First-principles data

formula & space group & method & result \\
\hline
P$_{2}$Te$_{3}$O$_{11}$ & P2$_{1}$/c & DFT-r2SCAN & m$_{h}$* along b 3.5 m₀; hole effective mass at 23 degrees from the direction perpendicular to the ab plane 11 m₀; hole effective mass m$_{h}$* at 12° to the [10$\bar{1}$] axis 25 m₀ \\
MoCrC & P2$_{1}$/c & DFT-r2SCAN & elastic tensor component C$_{46}$ 24.4 GPa \\
Hf4Nb2Al3C3 & C2/c & DFT-r2SCAN & lattice parameter a 9.628 Å; lattice constant b 5.562 Å; lattice parameter c 14.50 Å; conventional-cell β 102.8 ° \\
Te2Se & R3m & HSE06 + spin-orbit coupling & intrinsic electrical conductivity in the a direction divided by the relaxation time at room temperature 0.00083 ×10¹⁸ per Ω m s; intrinsic electrical conductivity in the a direction divided by the relaxation time at 600 K 0.15 ×10¹⁸ per Ω m s; intrinsic electrical conductivity in the a direction divided by the relaxation time at 900 K 1.2 ×10¹⁸ per Ω m s; undoped conductivity σ along lattice vector c divided by scattering time τ at room temperature 0.00047 ×10¹⁸ per Ω m s; undoped conductivity σ along lattice vector c divided by scattering time τ at 600 K 0.077 ×10¹⁸ per Ω m s; undoped conductivity σ along lattice vector c divided by scattering time τ at 900 K 0.59 ×10¹⁸ per Ω m s \\